Computed values

formula	symmetry	functional	result
orthorhombic In(SeO<sub>3</sub>)Cl	Pbca	r²SCAN+rVV10	electron mass within layers 1.1 m_e; electron density of states mass 1.9 m_e; effective density of conduction states at 300 K 6.6e+19 per cm³; distance to the next conduction band 0.00 eV; hole mass 6.6 m_e; hole mass within layers 4.5 m_e
LiSO3F	C2/m	r²SCAN+rVV10	electron mass within layers 0.68 m_e; electron density of states mass 0.64 m_e; effective density of conduction states at 300 K 1.3e+19 per cm³; distance to the next conduction band 1.80 eV; hole mass 10 m_e; hole mass within layers 8.5 m_e
Co(O2)F2	P2/c	r²SCAN+U+rVV10	electron mass within layers 10 m_e; distance to the next conduction band of its spin 0.00 eV; hole mass 43 m_e; hole mass within layers 29 m_e
monoclinic C<sub>4</sub>H<sub>2</sub>O<sub>4</sub>Pb	P2<sub>1</sub>/c	r²SCAN+rVV10	electron mass within layers 2.1 m_e; electron density of states mass 3.1 m_e; effective density of conduction states at 300 K 1.4e+20 per cm³; distance to the next conduction band 0.26 eV; hole mass 5.4 m_e; hole mass within layers 7.5 m_e
BiBrCl2	Cm	r²SCAN+rVV10	electron mass within layers 0.66 m_e; electron density of states mass 1.2 m_e; effective density of conduction states at 300 K 3.5e+19 per cm³; distance to the next conduction band 0.72 eV; hole mass 1.9 m_e; hole mass within layers 2.1 m_e
C2H8AgN2O4Re	P-1	r²SCAN+rVV10	electron mass within layers 10 m_e; electron density of states mass 7.5 m_e; effective density of conduction states at 300 K 5.1e+20 per cm³; distance to the next conduction band 0.02 eV; hole mass 1.9 m_e; hole mass within layers 1.3 m_e
MgSb2O2(PO4)2	P1	DFT (r2SCAN)	electron mass within layers 1.0 m_e; electron density of states mass 0.81 m_e; effective density of conduction states at 300 K 1.8e+19 per cm³; distance to the next conduction band 1.87 eV; hole mass 2.0 m_e; hole mass within layers 2.3 m_e
triclinic Ni(AsF<sub>6</sub>)<sub>2</sub>	P-1	r²SCAN+U+rVV10	electron mass within layers 7.0 m_e; electron density of states mass 12 m_e; effective density of conduction states at 300 K 1e+21 per cm³; distance to the next conduction band of its spin 0.06 eV; hole mass 37 m_e; hole mass within layers 25 m_e
HoPSeS3	P-1	r²SCAN+rVV10	electron mass within layers 0.66 m_e; electron density of states mass 1.4 m_e; effective density of conduction states at 300 K 4.4e+19 per cm³; distance to the next conduction band 0.61 eV; hole mass 2.7 m_e; hole mass within layers 2.4 m_e
triclinic NbS<sub>2</sub>Br<sub>2</sub>	P-1	r²SCAN+rVV10	electron mass within layers 1.0 m_e; electron density of states mass 2.9 m_e; effective density of conduction states at 300 K 1.3e+20 per cm³; distance to the next conduction band 0.44 eV; hole mass 2.9 m_e; hole mass within layers 4.9 m_e
C14H42CdN4O16	C2	r²SCAN+rVV10	electron mass within layers 2.2 m_e; electron density of states mass 2.1 m_e; effective density of conduction states at 300 K 7.4e+19 per cm³; distance to the next conduction band 0.13 eV; hole mass 6.1 m_e; hole mass within layers 4.2 m_e
orthorhombic GaSeCl	Pmn2<sub>1</sub>	r²SCAN+rVV10	electron mass within layers 0.30 m_e; electron density of states mass 0.37 m_e; effective density of conduction states at 300 K 5.7e+18 per cm³; distance to the next conduction band 0.48 eV; hole mass 1.5 m_e; hole mass within layers 2.2 m_e
monoclinic ScCrCl<sub>6</sub>	C2	r²SCAN+U+rVV10	electron mass within layers 9.5 m_e; electron density of states mass 7.4 m_e; effective density of conduction states at 300 K 5.1e+20 per cm³; distance to the next conduction band of its spin 0.04 eV; distance to the conduction bottom of the other spin 0.82 eV; hole mass 4.2 m_e
RbLiPbS2	C2/m	r²SCAN+rVV10	electron mass within layers 0.32 m_e; electron density of states mass 0.42 m_e; effective density of conduction states at 300 K 6.9e+18 per cm³; distance to the next conduction band 0.81 eV; hole mass 2.4 m_e; hole mass within layers 3.7 m_e
C2H8BiGeNS4	P21	r²SCAN+rVV10	electron mass within layers 0.90 m_e; electron density of states mass 2.1 m_e; effective density of conduction states at 300 K 7.5e+19 per cm³; distance to the next conduction band 0.67 eV; hole mass 2.3 m_e; hole mass within layers 1.6 m_e
triclinic C<sub>10</sub>H<sub>22</sub>O<sub>4</sub>SeSn<sub>2</sub>	P-1	r²SCAN+rVV10	electron mass within layers 38 m_e; electron density of states mass 16 m_e; effective density of conduction states at 300 K 1.5e+21 per cm³; distance to the next conduction band 0.01 eV; hole mass 47 m_e; hole mass within layers 38 m_e
monoclinic BeCN<sub>2</sub>	Cm	r²SCAN+rVV10	electron mass within layers 0.83 m_e; electron density of states mass 2.4 m_e; effective density of conduction states at 300 K 9.6e+19 per cm³; distance to the next conduction band 3.98 eV; hole mass 0.99 m_e; hole mass within layers 0.66 m_e
monoclinic Ca<sub>2</sub>(O<sub>2</sub>)Br<sub>2</sub>	C2/m	r²SCAN+rVV10	electron mass within layers 0.91 m_e; electron density of states mass 8.8 m_e; effective density of conduction states at 300 K 6.5e+20 per cm³; distance to the next conduction band 2.27 eV; hole mass 1.9 m_e; hole mass within layers 1.5 m_e
orthorhombic Tl<sub>2</sub>CuCl<sub>3</sub>F	Cmmm	DFT (r2SCAN)	electron mass within layers 6.5 m_e; electron density of states mass 13 m_e; effective density of conduction states at 300 K 1.2e+21 per cm³; distance to the next conduction band of its spin 1.94 eV; hole mass 1.4 m_e; hole mass within layers 1.1 m_e
monoclinic RbWOBr<sub>4</sub>	C2/m	r²SCAN+U+rVV10	electron mass within layers 1.8 m_e; electron density of states mass 3.8 m_e; effective density of conduction states at 300 K 1.9e+20 per cm³; distance to the next conduction band of its spin 0.04 eV; hole mass 3.6 m_e; hole mass within layers 9.1 m_e
monoclinic PuHfBr<sub>6</sub>	C2/m	r²SCAN+rVV10	electron mass within layers 0.49 m_e; electron density of states mass 3.5 m_e; effective density of conduction states at 300 K 1.7e+20 per cm³; distance to the next conduction band of its spin 0.10 eV; hole mass 3.9 m_e; hole mass within layers 2.9 m_e